ab initio molecular dynamics (r2SCAN, at a learned potential's melting point) gives the scandium nickel silicide ScNiSi3 (Cmmm) a heat of fusion by ab initio dynamics of 185.0 kJ/mol, a change of volume on melting of 6.1 %, a volume of the crystal at the calculated melting point, by ab initio dynamics of 15.90 Å³ per atom, a density of the melt at the calculated melting point, by ab initio dynamics of 3.70 g/cm³, a mean diffusion coefficient of the melt's atoms at the calculated melting point, by ab initio dynamics of 3.1 10⁻⁵ cm²/s and a density of states at the Fermi level of the melt at the calculated melting point, by ab initio dynamics of 0.48 per eV and atom.